Within PBEsol+U, rhombohedral perovskite NiPrO₃ (remark: doubtful: the run may have ended in a false, metastable or unconverged electronic or spin state) is found to have a unit cell volume (hexagonal axes) of 335.4 Å³ and a number of atoms in the cell of 30.

ZrCs₂Br₅Cl (No. 107) was studied in PET-OMAD-S (machine-learned potential), where its unit cell volume (18 atoms) equals 617.8 Å³.

CuS2 (Pnnm) was studied in r2SCAN+rVV10, where its unit cell volume (6 atoms) equals 96.84 Å³.

C24H18N6 (P-1) was studied in HSE06+D3, where its unit cell volume (48 atoms) equals 478.9 Å³ and its volume per atom equals 9.976 Å³.

Within rev-vdW-DF2, WTa₄N₄Cl₄ (No. 156) is found to have a unit cell volume of 224.8 Å³ and a number of atoms in the cell of 13.

Ag₂Au intermetallic (No. 15) was studied in PET-OMat-S (machine-learned potential), where its unit cell volume equals 213.9 Å³ and its number of formula units Z equals 4.

Within r2SCAN, MoGeAs (No. 12) is found to have a unit cell volume of 202.6 Å³ and a number of atoms in the cell of 12.

PdCd₄ intermetallic (No. 229) was studied in r2SCAN, where its unit cell volume (Z = 2) equals 240.2 Å³.

CoNi3H6 (P1) was studied in r2SCAN, where its unit cell volume equals 63.50 Å³ and its number of atoms in the cell equals 10.

Within r2SCAN, Na₃Ca₂BiO₆ (sodium calcium bismuth oxide) (No. 70) is found to have a unit cell volume (Z = 8) of 1281 Å³.

BeAuF₄ (beryllium gold fluoride) (No. 140) was studied in r2SCAN+rVV10, where its unit cell volume (24 atoms) equals 330.0 Å³ and its volume per atom equals 13.75 Å³.

RuMg₅Te₃₆O₇₈ (No. 143) was studied in r2SCAN, where its unit cell volume equals 1727 Å³ and its number of formula units Z equals 1.

ordered In₀.₇₅Ga₀.₂₅P (No. 121) was studied in HSE06, where its unit cell volume equals 387.8 Å³ and its number of atoms in the cell equals 16.

Within MACE-MPA-0 (machine-learned potential), Ca₄PdIn intermetallic (No. 15) is found to have a unit cell volume (24 atoms) of 750.1 Å³.

Within WC, YCsSTe (No. 160) is found to have a unit cell volume (hexagonal axes) of 389.7 Å³ and a number of atoms in the cell of 12.

CaYV₂O₆ (calcium yttrium vanadium oxide) (No. 7) was studied in r2SCAN+U, where its unit cell volume equals 220.2 Å³ and its number of atoms in the cell equals 20.

Within PBEsol, Zr₂Nb intermetallic (No. 129) is found to have a unit cell volume of 123.7 Å³, a number of atoms in the cell of 6 and a volume per atom of 20.62 Å³.

Sc₃Zr intermetallic (No. 25) was studied in r2SCAN, where its unit cell volume equals 97.32 Å³ and its number of atoms in the cell equals 4.

NiIn₄ intermetallic (No. 139) was studied in r2SCAN, where its unit cell volume (10 atoms) equals 216.2 Å³.

cubic TiBaO₃ (No. 221) was studied in OFR2, where its unit cell volume (5 atoms) equals 62.87 Å³ and its volume per atom equals 12.57 Å³.

Within PET-OMAD-S (machine-learned potential), Zn4P2IBr (I-4) is found to have a unit cell volume (16 atoms) of 383.1 Å³.

ZrSi3CGe3 (Pmm2) was studied in LDA, where its unit cell volume (Z = 1) equals 153.3 Å³.

β-Si₃N₄ (No. 176) was studied in CHGNet 0.3.0 (machine-learned potential), where its unit cell volume (Z = 2) equals 149.1 Å³.

cubic In₂O₃ was studied in PBE, where its unit cell volume (80 atoms) equals 1092 Å³ and its volume per atom equals 13.65 Å³.